First-principles data

Task: estimate the DFT-r2SCAN result for monoclinic Ba2Ca(HPO4)2(H2PO4)2(011) surface (P2_1/c) (terminated by H (out of BaHO2) over BaO2 (out of BaHO2) and HO).
Answer: occupied surface-state energy referenced to the valence band top 0.12 eV, lowest empty surface level below the bottom of the conduction band 0.50 eV and scalar surface stress ½ Tr f (positive if tensile) 0.4 N/m

Task: estimate the DFT-r2SCAN result for calcite CaCO3(10-11) surface (R-3c) (terminated by a half layer of CaO2 over CO).
Answer: occupied surface-state energy referenced to the valence band top 0.37 eV, lowest empty surface level below the bottom of the conduction band 0.31 eV and scalar surface stress ½ Tr f (positive if tensile) 0.1 N/m

Q: What does r2SCAN+U+rVV10 give for the (011) surface of MnSb2F12 (P-1) (ending in F over F and F)?
A: The occupied surface-state energy referenced to the valence band top is 0.17 eV and the scalar surface stress ½ Tr f (positive if tensile) is 0.0 N/m.

Q: What does DFT-r2SCAN give for the (01-12) surface of Cr2(CN2)3 (R-3c) (ending in N over C)?
A: The occupied surface-state energy referenced to the valence band top is 0.31 eV, the lowest empty surface level below the bottom of the conduction band is 0.40 eV and the scalar surface stress ½ Tr f (positive if tensile) is -0.2 N/m.

Q: What does DFT-r2SCAN give for orthorhombic Sr2GeO4(001) surface (Fddd) (terminated by 2 O over Sr2Ge)?
A: The occupied surface-state energy referenced to the valence band top is 0.35 eV and the scalar surface stress ½ Tr f (positive if tensile) is 0.5 N/m.

Q: What does DFT-r2SCAN give for trigonal BaBi2O6(0001) surface (P-31m) (terminated by a half layer of Ba over 3 O)?
A: The occupied surface-state energy referenced to the valence band top is 0.13 eV and the scalar surface stress ½ Tr f (positive if tensile) is -0.8 N/m.

Task: estimate the r2SCAN+U result for monoclinic Ca2CoIrO6(010) surface (P2_1/c) (terminated by O over O, pattern: 1 of 2 that end so).
Answer: occupied surface-state energy referenced to the valence band top 0.42 eV and scalar surface stress ½ Tr f (positive if tensile) 0.4 N/m

Task: estimate the DFT-r2SCAN result for rhombohedral In2O3(01-12) surface (terminated by O over In).
Answer: occupied surface-state energy referenced to the valence band top 0.34 eV and scalar surface stress ½ Tr f (positive if tensile) 0.8 N/m